Simulation summary

* HgP2 (Pna21): GGA-PBEsol lowest ω_opt(Γ) (< 0 if imaginary) 41.51 cm⁻¹, ⟨ε_∞⟩ 13.21, average linear thermal expansion coefficient at 300 K 8.699 10⁻⁶/K, thermodynamic Grüneisen parameter γ_th at 300 K 1.051, C_p at 300 K 66.63 J/(mol K), absolute entropy at 298.15 K 98.40 J/(mol K)
* La2Pt8B (Amm2): r²SCAN E_hull 0.0 meV/atom, atomisation energy per atom 6.32 eV per atom, DOS at E_F 0.31 per eV per atom, γ_bare 8.1 mJ/(mol K²), ρ 15.55 g cm⁻³, SOC-corrected formation energy -0.873 eV per atom
* amorphous silicon oxynitride (N/(N+O) = 0.59): r²SCAN+rVV10 (remark: a learned potential made the glass) phonon contribution to the entropy at 300 K 1.34 k_B per atom, zero-point vibrational energy (ZPVE) 109 meV/atom
* orthorhombic CoNi (Pmma): r²SCAN E_hull 0.0 meV/atom, atomisation energy per atom 4.71 eV per atom, DOS at E_F 0.55 per eV per atom, γ_bare 2.58 mJ/(mol K²), ρ 9.19 g cm⁻³
* orthorhombic Ba2CaIr (Immm): r²SCAN+rVV10 E_hull 48 meV/atom, atomisation energy per atom 3.76 eV per atom, DOS at E_F 0.52 per eV per atom, γ_bare 4.92 mJ/(mol K²), ρ 4.99 g cm⁻³, SOC-corrected formation energy -0.165 eV per atom
* tetragonal Hf2Pd3Cu (P4mm): r²SCAN E_hull 0.0 meV/atom, atomisation energy per atom 5.52 eV per atom, DOS at E_F 0.30 per eV per atom, γ_bare 4.26 mJ/(mol K²), ρ 12.5 g cm⁻³, SOC-corrected formation energy -0.702 eV per atom
* cubic RhCuZnIn (F-43m): r²SCAN E_hull 110 meV/atom, atomisation energy per atom 3.54 eV per atom, DOS at E_F 0.39 per eV per atom, γ_bare 3.68 mJ/(mol K²), ρ 9.74 g cm⁻³
* orthorhombic Mg3Zn9Ga2 (Immm): r²SCAN E_hull 72 meV/atom, atomisation energy per atom 1.76 eV per atom, DOS at E_F 0.25 per eV per atom, γ_bare 8.4 mJ/(mol K²), ρ 5.82 g cm⁻³
* monoclinic Sc6GeSb2Se3 (C2/m): r²SCAN E_hull 33 meV/atom, atomisation energy per atom 4.85 eV per atom, DOS at E_F 0.35 per eV per atom, γ_bare 9.8 mJ/(mol K²), ρ 5.11 g cm⁻³, SOC-corrected formation energy -1.453 eV per atom
* orthorhombic ZrMoSi (Pnma): r²SCAN E_hull 0.0 meV/atom, atomisation energy per atom 6.09 eV per atom, DOS at E_F 0.42 per eV per atom, γ_bare 2.94 mJ/(mol K²), ρ 7.07 g cm⁻³
* hexagonal TiTa2W2B4C3 (P-6m2): r²SCAN, harmonic, at constant volume r²SCAN-calculated harmonic lattice heat capacity C_v at 298 K 194 J/(mol K)
* Cr3Mn4 (I4/mmm), (101) surface, 8.2 Å film: PBEsol+DMFT Sommerfeld coefficient γ 41.370 mJ/(mol K²)